Simulation summary

- β-MnO2: r²SCAN+U shear modulus 119 GPa, Young's modulus 308 GPa